First-principles data

[r2SCAN] FrMgGaF6 (Imma): energy above hull = 0.0 meV/atom, density = 5.26 g/cm³, formation energy with spin-orbit coupling = -3.315 eV/atom
[r2SCAN] AgSc5S8 (F-43m): energy above hull = 31 meV/atom, cohesive energy = 5.28 eV/atom, density = 3.17 g/cm³